DFT results

According to r²SCAN, alpha-CuMoO4 in P-1 has an E_f of -1.6 eV/atom.
According to r²SCAN, orthorhombic PuTa₃O₁₀ in Fddd has an E_f of -3.1 eV/atom.
According to HSE06, LiSc2NbO6 in R3 has an E_f of -3.2 eV/atom.
According to r2SCAN+rVV10, monoclinic C₁₈H₆Ag₂N₁₄ in P2₁/c has an E_f of 0.3 eV/atom.
At the r2SCAN+rVV10 level, monoclinic Sc₂VTe₅ in C2/m shows an E_f of -1.0 eV/atom.
At the r²SCAN level, Sc3Rh2In in P4/mmm shows an E_f of -0.9 eV/atom.
At the MS2 level, orthorhombic Cu₂CdSiSe₂Te₂ in Fmm2 (remark: doubtful: it includes the strain energy of another functional's geometry) shows an E_f of -0.2 eV/atom.
According to PET-OMat-S (machine-learned potential), LuScTi4Co6 in I4/mmm has an E_f of -0.4 eV/atom.
According to r²SCAN, orthorhombic calcium magnesium silicide in Pnma has an E_f of -0.5 eV/atom.
At the r2SCAN+rVV10 level, tetragonal silver tetrachloroaluminate in I-4 shows an E_f of -1.4 eV/atom.
According to B3LYP, monoclinic lead sesquioxide in P2₁/c has an E_f of -1.0 eV/atom. Measurements on it find a formation enthalpy of -491.7 kJ/mol (298 K).
According to GGA-PBEsol, SrCaP4 in C2 has an E_f of -0.7 eV/atom.
At the r2SCAN+U level, monoclinic Ba₂CaCoFe₂F₁₄ in C2/c shows an E_f of -3.3 eV/atom.
At the r²SCAN level, tetragonal W₂IrRh in P4/mmm shows an E_f of -0.2 eV/atom.
At the GGA-PBEsol level, Bi4O7 in P-1 shows an E_f of -1.2 eV/atom.
According to r2SCAN+rVV10, tetragonal MgTlBi in P4/nmm has an E_f of -0.2 eV/atom.
At the r2SCAN+rVV10 level, triclinic C₃₀H₃₇NO₆ in P1 shows an E_f of -0.2 eV/atom.
At the r²SCAN level, monoclinic barium pyroborate in P2₁/c shows an E_f of -3.0 eV/atom.
At the r²SCAN level, rhombohedral AgCo₄MnTe₇Se in R3m shows an E_f of -0.2 eV/atom.
According to N12, monoclinic Sr₆S₅ in C2/m has an E_f of -1.7 eV/atom.
According to r2SCAN+U, triclinic RbTl₂UI₈ in P-1 has an E_f of -0.9 eV/atom.
At the HSE06 level, tetragonal Mg₃TaPd₄ in P4/mmm shows an E_f of -0.7 eV/atom.
At the AM05 level, rhombohedral Sr₃RuO₆ in R-3 (remark: doubtful: it includes the strain energy of another functional's geometry) shows an E_f of -2.2 eV/atom.
At the r2SCAN+D3(BJ)-ATM level, Hg4SeS3 in Amm2 shows an E_f of -0.2 eV/atom.
At the r2SCAN+U+rVV10 level, tetragonal Cs₂MnBr₂Cl₄ in I4/mmm shows an E_f of -1.6 eV/atom.
According to r2SCAN-L, tetragonal K₂NbF₄ in I4/mmm has an E_f of -2.4 eV/atom.
At the r2SCAN+rVV10 level, monoclinic As₂Se₂S in C2/m shows an E_f of -0.1 eV/atom.
At the r²SCAN level, orthorhombic Nb₅Pd in Cmmm (spin-paired calculation) shows an E_f of -0.1 eV/atom.
According to PET-MAD-S 1.6 (machine-learned potential), monoclinic Si₂STe₃ in Cm (remark: doubtful: it includes the strain energy of another functional's geometry) has an E_f of -0.2 eV/atom.
According to AM05, monoclinic Y₂PdSn₃ in Cm (remark: doubtful: it includes the strain energy of another functional's geometry) has an E_f of -0.7 eV/atom.
At the r2SCAN+rVV10 level, rhombohedral TlReCl₆ in R-3 shows an E_f of -1.0 eV/atom.
According to r²SCAN, NiAg27In4 in Pm-3m has an E_f of 0.0 eV/atom.